crystal & symmetry & theory & reflectance (450 nm) [%] & reflectance (550 nm) [%] & reflectance (633 nm) [%] & reflectance (650 nm) [%] \\
\hline
tetragonal V$_7$Ga & I4/mmm, #139 & r²SCAN & 49 & 51 & 56 & 57 \\
monoclinic La$_8$RuIn$_2$ & C2/m, #12 & r²SCAN & 61 & 60 & 60 & 60 \\